fluorite-type CoSi2 (Fm-3m) by LDA => volume of the unit cell 147.7 Å³, number of formula units Z 4, volume per atom 12.31 Å³